formula	space group	case	method	formation energy with Fermi level at valence band top (charge +1) [eV]	formation energy with Fermi level at valence band top (charge 0) [eV]
C₆H₃N₂SBr	P1̄	phosphorus-on-nitrogen substitution, 2i site, fractional coordinates 0.36, 0.05, 0.69, in equilibrium with the competing phases the host would decompose into	r²SCAN+rVV10 with HSE06 band edges	2.11	1.83